crystal, symmetry, method, result
InYGa, P6̄2m, PET-MAD-S 1.6 (machine-learned potential), unit cell volume 205.7 Å³; number of atoms in the cell 9
BaMg2Sb2, P-3m1, r2SCAN, cell volume 162.9 Å³; number of formula units Z 1
BeHg3S4, P-43m, PET-MAD-S 1.6 (machine-learned potential), cell volume 180.4 Å³; number of atoms in the cell 8
Th3PaO8, I4/mmm, r2SCAN, unit cell volume (24 atoms) 347.3 Å³; volume per atom 14.47 Å³